Calculated properties

r²SCAN run on NdIr2P2 in P4/nmm finished: unit cell volume = 165.8 Å³, number of formula units Z = 2, volume per atom = 16.58 Å³
rigid-ion Morse (force field) run on ScAlO3 in C2/m finished: unit cell volume = 217.9 Å³, number of formula units Z = 4